Simulation summary

ordered Mg0.2Zn0.8Se (R3m) / PBE / cell volume V (hexagonal axes, 30 atoms) 727.1 Å³
CuInMgTe3 (Cm) / r2SCAN+rVV10 / cell volume V (Z = 2) 372.2 Å³